Simulation summary

r²SCAN gives Hf₂Zr₅N₈ in R3̄m a heat of formation of -1.84 eV per atom.
r²SCAN gives LiSb₃O₄Br₂ in Amm2 a heat of formation of -1.38 eV per atom.
r²SCAN gives Ca₂MgNpN₄ in I4/mmm a heat of formation of -1.31 eV per atom.
r²SCAN gives FeIr₃ in I4/mmm a heat of formation of -0.10 eV per atom.
r²SCAN gives CsGaCl₃ in Pm3̄m (starting from the P1 structure) a heat of formation of -1.57 eV per atom.
r²SCAN gives La₄CoInSn in Cmcm a heat of formation of -0.45 eV per atom.
GGA-PBEsol gives Cs2Sn2Br5Cl in Pmc21 a heat of formation of -1.37 eV per atom.
HSE06+D3 gives Al₅As₃S₃ in Pmm2 a heat of formation of -0.81 eV per atom.
r2SCAN+rVV10 predicts that NiPt₃Te₈ in C2/m has a heat of formation of -0.38 eV per atom.
r2SCANh predicts that LuMnO₃ (lutetium manganite) in P6₃cm has a heat of formation of -3.04 eV per atom.
r²SCAN predicts that ZnNiCr₄S₈ in F4̄3m has a heat of formation of -0.98 eV per atom.
r²SCAN gives MoSi₂P₄ in R3m a heat of formation of -0.36 eV per atom.
HSE gives Sc₂CuAl₃ in R3̄m (remark: doubtful: it includes the strain energy of another functional's geometry) a heat of formation of -0.51 eV per atom.
r2SCAN+rVV10 predicts that Ba₂Nb₂O₇ in Cmc2₁ has a heat of formation of -3.24 eV per atom.
HSE predicts that Ti₃GaB in Pm3̄m has a heat of formation of -0.51 eV per atom.
r2SCAN+rVV10 gives Sc₃Se₃S in I4₁32 a heat of formation of -2.02 eV per atom.
r2SCAN+rVV10 predicts that In2Al4AsP5 in Cm has a heat of formation of -0.59 eV per atom.
LDA gives Y3ScC2Te2 in P3m1 (remark: doubtful: it includes the strain energy of another functional's geometry) a heat of formation of -0.91 eV per atom.
r²SCAN predicts that LaAs2P in Pm has a heat of formation of -0.91 eV per atom.
r2SCAN+rVV10 gives C₁₂H₉CdCl₂N₃ in P1̄ a heat of formation of -0.18 eV per atom.
HSE predicts that ScNbCr₄ in F4̄3m has a heat of formation of 0.76 eV per atom.
r²SCAN predicts that TlPtIO₆ in P312 has a heat of formation of -0.52 eV per atom.
r²SCAN gives PdPtAuSn in I4̄m2 a heat of formation of -0.29 eV per atom.
r²SCAN gives Ti₄VGe₃ in I4/mcm a heat of formation of -0.69 eV per atom.
LDA gives CsIrSe₂ in R3m (remark: doubtful: it includes the strain energy of another functional's geometry) a heat of formation of -0.63 eV per atom.
r²SCAN predicts that Ni₂₁Sn₂B₆ in Fm3̄m has a heat of formation of -0.26 eV per atom.
HSE gives TaV3O8 in R-3 a heat of formation of -2.50 eV per atom.
AM05 predicts that CdPd2Cu in Fm-3m has a heat of formation of -0.24 eV per atom.
r²SCAN predicts that Ba₃Al₂Ge₄ in C2/m has a heat of formation of -0.61 eV per atom.
r²SCAN gives MgSnF₄ in Cmc2₁ a heat of formation of -3.09 eV per atom.
r2SCAN+U predicts that MgZn₂V₃O₈ in C2/m has a heat of formation of -2.40 eV per atom.
r²SCAN predicts that Ba₈Pd₂Pt in C2/m has a heat of formation of -0.42 eV per atom.